Simulation summary

According to r²SCAN, Mg1 O6 Ta1 Ti2 (space group R3, No. 146) (+0.8% biaxial strain in the (0001) plane) (remark: doubtful: the average over energy may be far from the value at the Fermi level itself, and can even change the other way) has an electronic density of states near the Fermi level (within about 0.2 eV) of 0.430 states/eV per atom.
According to r2SCAN+SOC, Y3Rh2Pt (space group P4/mmm) (on the lattice of Sc3Rh2Pt) (remark: doubtful) has an electronic density of states near the Fermi level (within about 0.2 eV) of 0.377 states/eV per atom.